crystal & space group & method & remark & result \\
\hline
orthorhombic HfVAl & Imma, orthorhombic & r2SCAN & - & sizes of spin moments (with spin-orbit coupling, V) 1.72 μB \\
amorphous B36Si27N24C13 at 2.659 g/cm³ & - & r²SCAN with HSE06's shift & a learned potential made the glass; this method failed a lab check: refractive index & refractive index at 633 nm 3.091 \\
monoclinic Ag$_{2}$SeCl & P2$_{1}$/c, monoclinic & r2SCAN & - & energy above hull 14 meV/atom; cohesive energy 2.76 eV/atom; density 6.13 g/cm³ \\
Y2Co2In2C & C2/m & r2SCAN & - & elastic constant (C44) 65.7 GPa; elastic constant (C55) 41.6 GPa; elastic constant (C66) 37.5 GPa; elastic constant (C15) 3.3 GPa; elastic constant (C25) 6.7 GPa; elastic constant (C35) -2.1 GPa \\
trigonal Sr$_{3}$Al$_{2}$MoO$_{9}$ & P-3m1, trigonal & r2SCAN & - & hole Frohlich coupling 3.00; hole polaron binding 240 meV; mean longitudinal polar phonon 77 meV \\
orthorhombic VMo$_{3}$Cr$_{4}$ & Pmmm, orthorhombic & r2SCAN & - & field gradient Vzz (V) -0.36 ×10²¹ V/m²; field gradient's asymmetry (V) 0.78; quadrupole coupling size (V) 0.456 MHz; highest NQR line (V) 0.091 MHz \\
rhombohedral ZnCoCm$_{2}$O$_{6}$ & R-3, rhombohedral & r²SCAN+U & - & electrons per atom (filled shells, Cm 5f) 7.1; band centre from the valence band top (filled shells, Cm 5f) -0.86 eV; electrons per atom (filled shells, O 2p) 4.9; band centre from the valence band top (filled shells, O 2p) -2.68 eV \\
orthorhombic SrMg$_{14}$NiO$_{16}$ & Pmmm, orthorhombic & r²SCAN+U & - & quadrupole coupling size (Ni) 41.7 MHz; highest NQR line (Ni) 20.9 MHz \\